Computed values

CuMnO$_{2}$ (#63), (010) facet, on: cation by r²SCAN+U => CO adsorption energy at a metal or metalloid cation site -0.30 eV, H$_{2}$O adsorption energy at a metal or metalloid cation site -0.47 eV, E$_{ads}$(CO) − E$_{ads}$(H$_{2}$O) on a metal or metalloid ion 0.18 eV